## Ti2MnFe3 [R-3m, rhombohedral]
r²SCAN results
atomic volume: 13.5 Å³/atom

## CuTe2Se2 [C2/c, monoclinic]
r2SCAN+rVV10 results
atomic volume: 25.9 Å³/atom

## BiCu3SnS4 [Pbca, orthorhombic]
r2SCAN+rVV10 results
atomic volume: 19.6 Å³/atom

## GeV2Se5 [P-1, triclinic]
r2SCAN+rVV10 results
atomic volume: 21.7 Å³/atom